Simulation summary

Sc2Cl3 (scandium sesquichloride) [C2/m, #12] by r2SCAN+rVV10 → volume of the unit cell 444.2 Å³, number of atoms in the cell 20, volume per atom 22.21 Å³